Computed values

We ran r2SCAN+rVV10 with HSE06 band edges on Mg on Al's site in MgAl2S4 (R-3m) (remark: further charges may be stable) and found that its emission width at 300 K (electron capture at charge 0) is 0.43 eV. We ran r2SCAN with HSE06 band edges on interstitial hydrogen (H(i)) in scheelite-type VLuO4 and found that its emission width at 300 K (hole capture at charge 0) is 0.65 eV. We ran r2SCAN with HSE06 band edges on Cl on O's site in La2Si2O7 (C2/m) (site 8j at 0.23 0.14 0.23) and found that its emission width at 300 K (hole capture at charge -1) is 0.77 eV. We ran r2SCAN with HSE06 band edges on substitutional oxygen on the arsenic site (O(As)) in chalcopyrite MgSiAs2 and found that its emission width at 300 K (hole capture at charge -1) is 0.42 eV. We ran DD-RSH-CAM on interstitial nitrogen (N(i)) in 2H-WSe2 and found that its emission width at 300 K (hole capture at charge -1) is 0.17 eV. We ran r2SCAN with HSE06 band edges on a vacancy on the oxygen sublattice (V(O)) in SnZn2O4 (P4122) (8d site (0.01, 0.26, 0.76)) (remark: further charges may be stable) and found that its emission width at 300 K (hole capture at charge +1) is 0.62 eV. We ran r2SCAN with HSE06 band edges on Si on Al's site in beta-Al2TiO5 (Cmcm) (remark: further charges may be stable) and found that its emission width at 300 K (hole capture at charge 0) is 0.68 eV. When a vacancy on the boron sublattice (V(B)) in BiB2O4F (P32) (3a position with (x, y, z) = (0.02, 0.4, 0.45)) is calculated with r2SCAN with HSE06 band edges (remark: further charges may be stable), the emission width at 300 K (electron capture at charge -2) is 0.73 eV. When a zinc-on-titanium antisite defect (Zn(Ti)) in TiZnF6 (R-3) is calculated with r2SCAN with HSE06 band edges (remark: further charges may be stable), the emission width at 300 K (electron capture at charge -1) is 0.70 eV. We ran r2SCAN with HSE06 band edges on a vacancy on the aluminum sublattice (V(Al)) in ordered Sc0.5Al0.5N (Pmc21) and found that its emission width at 300 K (electron capture at charge -2) is 0.57 eV. We ran r2SCAN with HSE06 band edges on substitutional vanadium on the magnesium site in MgCu2SiSe2S2 (Fmm2) (remark: further charges may be stable) and found that its emission width at 300 K (electron capture at charge +1) is 0.30 eV. When substitutional fluorine on the oxygen site (F(O)) in Sr2PO3N (Pnma) (crystallographic site 4c, frac. coords. [0.5, 0.25, 0.57]) is calculated with r2SCAN with HSE06 band edges, the emission width at 300 K (hole capture at charge -1) is 0.80 eV. When substitutional antimony on the germanium site (Sb(Ge)) in ZrCaGeO5 (P-1) is calculated with r2SCAN with HSE06 band edges, the emission width at 300 K (hole capture at charge -1) is 0.77 eV. When interstitial hydrogen (H(i)) in ferroelectric NbLiO3 is calculated with hybrid DFT (HSE06), the emission width at 300 K (hole capture at charge 0) is 0.67 eV. When substitutional niobium on the titanium site (Nb(Ti)) in TiMg3BaN4 (Cm) is calculated with r2SCAN with HSE06 band edges (remark: further charges may be stable), the emission width at 300 K (hole capture at charge 0) is 0.49 eV. We ran r2SCAN+rVV10 with HSE06 band edges on interstitial H in NbSe2Cl2 (P-1) and found that its emission width at 300 K (electron capture at charge 0) is 0.32 eV. We ran r2SCAN with HSE06 band edges on substitutional manganese on the zinc site (Mn(Zn)) in Zn4P6N12S (I-43m) and found that its emission width at 300 K (electron capture at charge +1) is 0.51 eV. When substitutional silicon on the vanadium site (Si(V)) in V2Mg2O7 (P-1) (site multiplicity 2, Wyckoff letter i, coordinates 0.36, 0.29, 0.86) is calculated with r2SCAN with HSE06 band edges, the emission width at 300 K (electron capture at charge 0) is 0.67 eV. We ran r2SCAN with HSE06 band edges on substitutional nitrogen on the oxygen site (N(O)) in Ruddlesden-Popper SnBa2O4 (crystallographic site 4c, frac. coords. [0, 0.5, 0]) and found that its emission width at 300 K (hole capture at charge -1) is 0.55 eV. When substitutional lithium on the magnesium site (Li(Mg)) in MgZn2As2O8 (P21/c) is calculated with r2SCAN with HSE06 band edges (remark: further charges may be stable), the emission width at 300 K (electron capture at charge 0) is 0.66 eV. We ran r2SCAN with HSE06 band edges on Mg vacancy in Mg3As2 (Ia-3) and found that its emission width at 300 K (electron capture at charge -1) is 0.31 eV. When substitutional magnesium on the copper site (Mg(Cu)) in CuYOSe (P4/nmm) is calculated with r2SCAN with HSE06 band edges (remark: further charges may be stable), the emission width at 300 K (hole capture at charge -1) is 0.39 eV. We ran r2SCAN with HSE06 band edges on interstitial O in Mg2Mo3O8 (P63mc) (remark: further charges may be stable) and found that its emission width at 300 K (hole capture at charge -1) is 0.44 eV. When substitutional ytterbium on the sodium site (Yb(Na)) in Na4GeO4 (P-1) (site multiplicity 2, Wyckoff letter i, coordinates 0.26, 0.24, 0.01) is calculated with r2SCAN with HSE06 band edges (remark: further charges may be stable), the emission width at 300 K (electron capture at charge +2) is 0.62 eV. When a vacancy on the tellurium sublattice (V(Te)) in Zn2MoO7Te (P21) is calculated with r2SCAN with HSE06 band edges (remark: further charges may be stable), the emission width at 300 K (hole capture at charge -2) is 0.61 eV. We ran r2SCAN with HSE06 band edges on substitutional carbon on the oxygen site (C(O)) in 2H-AlCuO2 (P63/mmc) and found that its emission width at 300 K (hole capture at charge -1) is 0.49 eV. When substitutional chromium on the gallium site (Cr(Ga)) in ordered Ga0.75Al0.25Sb (P-43m) is calculated with r2SCAN+rVV10 with HSE06 band edges, the emission width at 300 K (electron capture at charge 0) is 0.18 eV. When a barium self-interstitial (Ba(i)) in BaTe4O9 (C2/c) is calculated with r2SCAN with HSE06 band edges (remark: further charges may be stable), the emission width at 300 K (hole capture at charge +1) is 0.72 eV. When substitutional zirconium on the yttrium site (Zr(Y)) in CaFe2O4-type Y2SrO4 (crystallographic site 4c, frac. coords. [0.08, 0.25, 0.89]) is calculated with DD-RSH-CAM (remark: further charges may be stable), the emission width at 300 K (hole capture at charge 0) is 0.73 eV. We ran r2SCAN with HSE06 band edges on substitutional nitrogen on the tellurium site (N(Te)) in La2O2Te (I4/mmm) and found that its emission width at 300 K (hole capture at charge -1) is 0.50 eV. We ran r2SCAN with HSE06 band edges on a vacancy on the tantalum sublattice (V(Ta)) in Ta2Ca4O9 (P21/c) (4e site (0.17, 0.51, 0.34)) and found that its emission width at 300 K (electron capture at charge -4) is 0.61 eV. We ran r2SCAN with HSE06 band edges on substitutional nitrogen on the oxygen site (N(O)) in orthorhombic Bi2SiO5 (Cmc21) (4a position with (x, y, z) = (0, 0.48, 0.7)) and found that its emission width at 300 K (electron capture at charge 0) is 0.61 eV.